hybrid DFT (HSE06) gives the yttrium-tantalum pair (Y_Hf–Ta_Hf) in monoclinic HfO2 an association energy (Fermi level in the middle of the gap, energy cost of separating the pair) of 0.31 eV, an association energy (Fermi level at the conduction band minimum, energy cost of separating the pair) of -0.13 eV and an association energy (neutral pair from neutral constituents, energy cost of separating the pair) of 4.39 eV.

DFT (r2SCAN) gives Ga on Zn's site next to N on O's site in InGaZnO4 in P2/m (an ordered alloy) an association energy (Ga_Zn¹⁺ + N_O⁰ ⇌ (Ga_Zn-N_O)¹⁺, energy cost of separating the pair) of 0.11 eV and an association energy (Ga_Zn¹⁺ + N_O¹⁻ ⇌ (Ga_Zn-N_O)⁰, energy cost of separating the pair) of 0.85 eV.